First-principles data

When CEu₂F₂N₂ (#164) is calculated with DFT (r2SCAN) (remark: the magnetic order is undecided), the net magnetic moment is 14.0 μB/formula unit.
When PbZnS2 (Pnma) is calculated with DFT (r2SCAN), the magnetic moment is 0.00 μB/formula unit.
When CrPt4CoP (P4/mmm) is calculated with LDA (VWN) (remark: another spin order may be lower), the total magnetic moment per formula unit is 2.13 μB.
We ran DFT (r2SCAN) on B₈Ir₈Ni₁₃ (#225) and found that its magnetic moment is 4.46 μB per formula unit.
When MoN₆WY₂ (#225) is calculated with DFT (r2SCAN), the magnetic moment is 0.00 μB per formula unit.
We ran DFT (r2SCAN) on Rh₂Ru₂Sn₄Ti₃ (#166) and found that its total magnetic moment is 0.00 μB per formula unit.
When Ga₅Hg₄In₃S₁₆ (#82) is calculated with DFT (r2SCAN), the total magnetic moment is 0.00 μB/formula unit.
When O₃PdSe (#11) is calculated with optB86b-vdW, the net moment is 0.00 μB/formula unit.
We ran DFT (r2SCAN) on GeIr₂Sn (#59) and found that its total spin moment is 0.00 μB per formula unit.
We ran r2SCAN+D4 on BrF₃ (#19) and found that its total spin moment per formula unit is 0.00 μB.
We ran DFT (r2SCAN) on aragonite-type BO₃Pr (remark: 4f moments left out) and found that its magnetic moment is 0.00 μB/formula unit.
We ran r2SCAN+rVV10 on Bi4InSe7 (P-3m1) and found that its net magnetic moment is 0.00 μB per formula unit.
We ran r2SCAN+U+rVV10 on AgBr₆CrK (#149) and found that its net moment per formula unit is 2.00 μB.
We ran WC on AlCo₂V (#225) and found that its net magnetic moment is 1.99 μB per formula unit.
When Au₄BaCu₂₀La₃ (#6) is calculated with DFT-PBEsol, the net magnetisation per formula unit is 0.00 μ_B.
When cubic Br₆Cs₂Sn is calculated with vdW-DF3-opt2, the magnetic moment per formula unit is 0.00 μB.
When Y2Co3Al9 (Cmcm) is calculated with DFT-PBE, the magnetic moment per formula unit is 0.00 μB.
We ran DFT (r2SCAN) on HfW (#221) and found that its magnetic moment is 0.00 μB/formula unit.
When FeMnSn₄ (#97) is calculated with DFT (LDA) (remark: other calculations of this phase find no net moment), the total magnetic moment is 2.96 μB/formula unit.
When AcKO₂ (#15) is calculated with DFT (r2SCAN), the magnetic moment per formula unit is 0.00 μB.
We ran DFT (r2SCAN) on LaN₃Sc₂ (#164) and found that its net moment per formula unit is 0.00 μB.
We ran DFT-PBE on TaMoO4 (P21/c) (remark: other calculations of this phase find no net moment) and found that its magnetic moment per formula unit is 2.93 μB.
When AuBr₆K₂Mn (#14) is calculated with r2SCAN+U, the total magnetic moment is 4.0 μB per formula unit.
We ran r2SCAN+U on NiO₅SrY₂ (#57) and found that its net magnetisation per formula unit is 0.00 μ_B.
When Mo₅N₈Ta₆W (#25) is calculated with DFT (r2SCAN), the net magnetic moment is 0.00 μB/formula unit.
When Ge₆Rh₄Sr (#121) is calculated with DFT (r2SCAN), the total spin moment per formula unit is 0.00 μB.
We ran r2SCAN+rVV10 on LiIn2S3Br (Ima2) and found that its magnetic moment is 0.00 μB per formula unit.
We ran r2SCAN+rVV10 on Nb₈SSe (#129) and found that its total spin moment is 0.00 μB per formula unit.
We ran r2SCAN+rVV10 on Ag₃SnTe₄ (#121) and found that its magnetic moment is 0.00 μB/formula unit.
When Mo₅Ta₇ (#123) is calculated with DFT (r2SCAN), the net magnetic moment is 0.00 μB/formula unit.
We ran DFT (r2SCAN) on NiPt (#198) (remark: another spin order may be lower) and found that its magnetic moment per formula unit is 1.32 μB.
When Co₄SiV (#26) is calculated with DFT-PBEsol (remark: another spin order may be lower), the total magnetic moment is 1.07 μB per formula unit.